{"compound": "Mo4 O11", "space_group": "P1", "method": "r²SCAN+U", "nearest-neighbour Mo–O distance [Å]": 1.74}
{"compound": "La1 N1 Ru1 Si1", "space_group": "P4/nmm", "method": "HSE", "theoretical E_gap [eV]": 0.00}
{"compound": "Ag2 Al1 In1 Se4", "space_group": "I-4", "method": "an optimally tuned hybrid with spin-orbit coupling", "theoretical E_gap [eV]": 2.01}
{"compound": "Ag1 Ba1 P1", "space_group": "P6_3/mmc", "system": "hole transport", "method": "r²SCAN with spin–orbit coupling", "remark": "The undoped crystal's own electrons and holes change the coefficient by 10 μV/K or more up to 10¹⁸ per cm³ at 600 K and up to 10¹⁹ at 900 K, and the second set's often at heavier doping and lower temperature too. Those values hang on the gap, and on giving electrons and holes the same relaxation time. r2SCAN usually makes a gap too narrow. HSE06 gives these bands a gap of 0.74 eV", "peak relaxation-time-normalized power factor at room temperature [×10¹⁰ W/(m K² s)]": 5.4, "peak relaxation-time-normalized power factor at 600 K [×10¹⁰ W/(m K² s)]": 15, "peak relaxation-time-normalized power factor at 900 K [×10¹⁰ W/(m K² s)]": 25}